Simulation summary

* RhPt2Cu5 [I4/mmm, no. 139]: DFT (r2SCAN) states at the Fermi level per eV per atom of its element (Rh 4d) 2.23, states at the Fermi level per eV per atom of its element (Pt 5d) 0.82, states at the Fermi level per eV per atom of its element (Cu 3d) 0.33
* BaPd2Sn2 [C2/m, no. 12]: DFT (r2SCAN) states at the Fermi level per eV per atom of its element (Ba 5d) 0.56, states at the Fermi level per eV per atom of its element (Pd 4d) 0.24, states at the Fermi level per eV per atom of its element (Sn 5s) 0.057, states at the Fermi level per eV per atom of its element (Sn 5p) 0.60
* Hg4CdF12 [I4/mmm, no. 139]: DFT (r2SCAN) states at the Fermi level per eV per atom of its element (Hg 5d) 0.46, states at the Fermi level per eV per atom of its element (Cd 4d) 0.003, states at the Fermi level per eV per atom of its element (F 2p) 0.28
* Cu2RhF6 [Pnnm, no. 58]: r²SCAN+U states at the Fermi level per eV per atom of its element (Cu 3d) 1.35, states at the Fermi level per eV per atom of its element (Rh 4d) 0.24, states at the Fermi level per eV per atom of its element (F 2p) 0.070
* LuNiGe2 [Cmcm, no. 63]: DFT (r2SCAN) states at the Fermi level per eV per atom of its element (Lu 5d) 0.40, states at the Fermi level per eV per atom of its element (Lu 4f) 0.002, states at the Fermi level per eV per atom of its element (Ni 3d) 0.41, states at the Fermi level per eV per atom of its element (Ge 4s) 0.055, states at the Fermi level per eV per atom of its element (Ge 4p) 0.20
* CaRhGe [P21/c, no. 14]: DFT (r2SCAN) states at the Fermi level per eV per atom of its element (Ca 3d) 0.18, states at the Fermi level per eV per atom of its element (Rh 4d) 0.36, states at the Fermi level per eV per atom of its element (Ge 4s) 0.022, states at the Fermi level per eV per atom of its element (Ge 4p) 0.28
* La2Pt4Ga3Sb [P-4m2, no. 115]: DFT (r2SCAN) states at the Fermi level per eV per atom of its element (La 5d) 0.74, states at the Fermi level per eV per atom of its element (La 4f) 0.078, states at the Fermi level per eV per atom of its element (Pt 5d) 0.29, states at the Fermi level per eV per atom of its element (Ga 4s) 0.065, states at the Fermi level per eV per atom of its element (Ga 4p) 0.47, states at the Fermi level per eV per atom of its element (Sb 5s) 0.052
* Sr3CuAu3 [C2/m, no. 12]: DFT (r2SCAN) states at the Fermi level per eV per atom of its element (Sr 4d) 0.64, states at the Fermi level per eV per atom of its element (Cu 3d) 0.070, states at the Fermi level per eV per atom of its element (Au 5d) 0.049